Computed values

| Crystal | Symmetry | Functional | Remark | Result |
|---|---|---|---|---|
| rhombohedral AgTeSe | R3m | r²SCAN+rVV10 | - | resistivity × MFP, worst axis 17.5 ×10⁻¹⁶ Ω m² |
| a-ZrO2/crystalline Cr interface, interfacial oxygen 2 nm⁻² | - | r²SCAN with HSE06 band edges | a learned potential made the glass; doubtful | barrier height Φ_Bp 3.849 eV |